Task: estimate the HSE result for CmO₂ (No. 225).
Answer: theoretical band gap 0.00 eV

Task: estimate the HSE result for Cu₃CaSr₂O₆ (No. 123).
Answer: theoretical band gap 0.00 eV

Task: estimate the DD-r2SCANH with spin-orbit coupling result for Al₄Zn₄Cd₃Se₁₂ (No. 1).
Answer: theoretical band gap 3.30 eV

Q: What does HSE give for CrCoLa₂O₆ (No. 148)?
A: The theoretical band gap is 3.01 eV.

Q: What does GGA-PBEsol give for V₂LuYO₈ (No. 82)?
A: The theoretical band gap is 2.66 eV.

Task: estimate the HSE result for NiLa₆Te₅ (No. 12).
Answer: theoretical band gap 0.00 eV

Q: What does HSE give for SrThB₂O₆ (No. 148)?
A: The theoretical band gap is 6.38 eV.

Task: estimate the HSE result for Tl3ZrSnSe4I (P21).
Answer: theoretical band gap 1.80 eV

Q: What does SG4 give for ScInPo2 (P-3m1)?
A: The theoretical band gap is 0.00 eV.

Q: What does HSE give for PdY (No. 11)?
A: The theoretical band gap is 0.00 eV.

Q: What does SCAN+rVV10 give for AuZrMgLi (No. 216)?
A: The theoretical band gap is 0.50 eV.

Task: estimate the r2SCANh result for Nd₂Te₃ (No. 62) (remark: 4f levels left out).
Answer: theoretical band gap 0.60 eV
When Nd2Te3 (phase not stated) is measured, the band gap is 0.8 eV.